LaAgOS (space group Cmme)
functional: DFT-HSE06
unit cell volume (Z = 4): 316.4 Å³

Mg4Pt15Al (space group P4/mmm)
functional: DFT-r2SCAN
unit cell volume: 301.2 Å³
number of formula units Z: 1
volume per atom: 15.06 Å³

BaMgNa₂V₂O₈ (space group P3̄)
functional: DFT-PBEsol
unit cell volume: 185.0 Å³
number of atoms in the cell: 14

Cs₂Ni₂CoS₄ (cesium nickel cobalt sulfide) (space group Fmmm)
functional: r2SCAN+rVV10
unit cell volume (Z = 4): 848.6 Å³

Ge₃SiO₈ (space group R3̄)
functional: DFT-r2SCAN
unit cell volume (hexagonal axes, 36 atoms): 298.9 Å³

Tc2Os3C (space group P-6m2)
functional: DFT-r2SCAN
unit cell volume: 75.78 Å³
number of formula units Z: 1
volume per atom: 12.63 Å³

ZrNi₂Cd₅ intermetallic (space group I4/mmm)
functional: SOGGA
unit cell volume (16 atoms): 275.5 Å³

rock-salt PbTe (space group Fm-3m)
functional: PET-MAD-S 1.6 (machine-learned potential)
unit cell volume (Z = 4): 280.9 Å³
volume per atom: 35.11 Å³

La₄NbSe₂S (space group Fmmm)
functional: DFT-PBEsol
unit cell volume (64 atoms): 1718 Å³

PdTl6O2 (space group P-31m)
functional: DFT-HSE06
unit cell volume (Z = 1): 219.9 Å³
volume per atom: 24.43 Å³

NbSeSCl₂ (space group C2/m)
functional: r2SCAN+rVV10
unit cell volume: 451.4 Å³
number of formula units Z: 4

V₃Rh intermetallic (space group Immm)
functional: DFT-r2SCAN
unit cell volume (8 atoms): 106.0 Å³
volume per atom: 13.25 Å³